Computed values

According to DFT (PBEsol), La4As3S in Cmmm, orthorhombic has a resistivity of a square wire of width 8 nm at 300 K of 46.5 uOhm cm.